| Formula | Space group | System | Theory | Result |
|---|---|---|---|---|
| SrSbO2F | P21/m | - | r²SCAN | Pugh's ratio B/G 2.10; compressional wave velocity 3.61 km s⁻¹; transverse sound velocity 1.95 km s⁻¹; Debye velocity 2.18 km s⁻¹; T_Debye 243 K; minimum phonon thermal conductivity 0.59 W/(m·K) |
| Bi2In2S5O | P1 | -2.25% biaxial strain in the (010) plane | r²SCAN+SOC | total energy per atom referenced to zero strain 6.956 meV per atom; mean in-plane normal stress in the tension-positive convention -2.131 GPa |
| PbLaAgS2Se | Cmcm | - | OFR2 | calculated electronic band gap 1.70 eV |
| CsTlZn2Cl8 | R-3 | - | r²SCAN+rVV10 shifted to the HSE06 gap | static refractive index n(0) 1.88; high-frequency dielectric constant ε∞ 3.53; index of refraction n for 589 nm light 1.96; long-wavelength Δn 0.014; refractive-index anisotropy at 589 nm 0.029; direct absorption edge (α = 1 μm⁻¹) 2.66 eV |
| Mg2Ru2Sn | P4/mbm | - | r²SCAN | average interband contribution to Im(ε) in the 800–2500 nm range 17 |
| Zr2Te3F2 | P2/m | - | r²SCAN+rVV10 | formation energy from the elements -2.07 eV/atom |
| TiMo4 | I4/m | - | r²SCAN | modulus of elasticity in shear 94 GPa; Young's modulus E 248 GPa |
| monoclinic copper germanium sulphide | Cc | +1.6% uniaxial strain along [001], other dimensions held | PBEsol | minimum optical phonon frequency ω_min at the Γ point (imaginary modes negative) 68.60 cm^-1 |